First-principles data

| Crystal | Symmetry | Functional | Wavenumber of the lowest-lying optical phonon at the Brillouin zone centre (negative if imaginary) [cm-1] |
|---|---|---|---|
| monoclinic Sc2InAl2N5 | C2/m | PBE | 134.2 |
| B32 LiGa | - | MACE-MPA-0 (machine-learned potential) | 152.3 |
| hexagonal NbMoSiC | P-6m2 | SevenNet-0 (machine-learned potential) | 75.63 |
| tetragonal Hf4CN2 | I4/mmm | PET-MAD-S 1.6 (machine-learned potential) | 130.7 |